{"compound": "InAuSb(112̄0) surface", "space_group": "P3m1, no. 156", "system": "thickness t = 10.1 Å", "method": "DFT (PBEsol)", "specific surface energy [J/m²]": 0.67}